Calculated properties

formula, symmetry, functional, result
TbMn4Al8, I4/mmm, r2SCAN, unit cell volume 402.7 Å³; number of atoms in the cell 26; volume per atom 15.49 Å³
Mn2GeSe4, #121, PBEsol, unit cell volume 333.9 Å³; number of atoms in the cell 14